Computed values

| Formula | Symmetry | System | Functional | Result |
|---|---|---|---|---|
| CuScZrS4 | Imma | for T = 300 K | r2SCAN | lattice thermal conductivity (a) 5.6 W/(m K); lattice thermal conductivity (b) 5.2 W/(m K); lattice thermal conductivity (c) 4.8 W/(m K) |
| orthorhombic Ca2SnO4 (101)/fluorite CaF2 (110) heterostructure, fit 2 | - | - | r2SCAN+rVV10 with HSE06 band edges | valence offset (film less substrate) 2.81 eV; conduction offset (film less substrate) -2.20 eV |
| C20H28CoNa2O26 | P-1 | - | r2SCAN+U+rVV10 | electrons per atom (filled shells, Co 3d) 7.2; band centre from the valence band top (filled shells, Co 3d) -1.98 eV; electrons per atom (filled shells, H 1s) 0.4; band centre from the valence band top (filled shells, H 1s) -7.36 eV; electrons per atom (filled shells, C 2p) 2.3; band centre from the valence band top (filled shells, C 2p) -5.55 eV |
| GaCr3HfSe8 | R3m | - | r2SCAN | rms displacement at 298 K (Se, c) 0.090 Å; rms displacement at 298 K (Se, perpendicular to c) 0.088 Å |